First-principles data

Crystal, Symmetry, Theory, Volume of the conventional unit cell [Å³], Number of atoms in the cell
Ga₂NiLa, "Cmcm, #63", r²SCAN, 308.6, 16